First-principles data

| compound | symmetry | method | result |
|---|---|---|---|
| CoAl | P2₁3 | PBEsol | unit cell volume 93.66 Å³; number of atoms in the cell 8 |
| SbTe₂ | P3̄m1 | vdW-DF3-opt2 | unit cell volume (3 atoms) 95.04 Å³; volume per atom 31.68 Å³ |
| Al₂In₂PAsSb₂ | Amm2 | MACE-MPA-0 (machine-learned potential) | volume of the conventional unit cell (16 atoms) 456.3 Å³ |
| SrZrSi₂O₇ | P2₁/c | r2SCAN | cell volume 589.2 Å³; number of formula units Z 4 |
| ZrTa2AlC2 | P63/mmc | r2SCAN | volume of the unit cell 167.0 Å³; number of formula units Z 2 |
| KMg₆Hf₁₁Cd₃ZnB₃₀ | P31m | r2SCAN | unit cell volume 667.7 Å³; number of atoms in the cell 52 |
| SrAgAsS₄ | I4̄ | SevenNet-0 (machine-learned potential) | unit cell volume 407.6 Å³; number of formula units Z 2 |
| BaSrCu2Si2 | P-3m1 | PET-OMAD-S (machine-learned potential) | unit-cell volume 138.8 Å³; number of formula units Z 1; volume per atom 23.13 Å³ |
| LaIr₂Ga₂ | I4/mmm | MACE-MPA-0 (machine-learned potential) | volume of the conventional unit cell 192.3 Å³; number of formula units Z 2; volume per atom 19.23 Å³ |
| TeClF5 | P-1 | r2SCAN+D4 | unit cell volume (14 atoms) 245.0 Å³ |
| Cs3Fe3O2Cl8 | Imm2 | r2SCAN+U | cell volume 1184 Å³; number of atoms in the cell 32; volume per atom 37.00 Å³ |
| SnSSe | P3m1 | PET-MAD-S 1.6+D3(BJ) (machine-learned potential) | unit cell volume (9 atoms) 219.8 Å³ |
| K₃MnRh₃S₈ | R3̄m | r2SCAN | cell volume (hexagonal axes, 45 atoms) 949.0 Å³ |
| Nb₂SSe₃ | P3m1 | LDA | unit cell volume 116.4 Å³; number of formula units Z 1 |
| Ca2SiTe2Se2 | Cmmm | PET-OMat-S (machine-learned potential) | unit cell volume (Z = 2) 441.4 Å³ |
| In₈B₂AsPSb₈ | C222 | PBEsol | volume of the conventional unit cell (Z = 2) 1171 Å³; volume per atom 29.28 Å³ |
| NaInSe2 | R-3m | PBEsol | conventional cell volume (hexagonal axes, 12 atoms) 285.9 Å³; volume per atom 23.82 Å³ |
| MnWO₄ | Cm | BEEF-vdW | volume of the unit cell 289.9 Å³; number of atoms in the cell 24 |
| CdHg4Se3Te2 | Cm | r2SCAN | unit-cell volume (20 atoms) 634.8 Å³ |
| NbZn₆Sn | P4/mmm | PBEsol | unit-cell volume (Z = 1) 127.9 Å³ |
| LiAc(CN₂)₂ | P2₁/m | r2SCAN | unit-cell volume (Z = 2) 218.2 Å³; volume per atom 13.64 Å³ |
| U2TaC3 | P63/mmc | r2SCAN | unit cell volume 160.4 Å³; number of formula units Z 2 |
| Mg₃Sb₂S | P6̄m2 | rev-vdW-DF2 | unit cell volume 173.0 Å³; number of atoms in the cell 6 |
| Ti4VC2N3 | C2/m | r2SCAN | cell volume (Z = 2) 192.2 Å³ |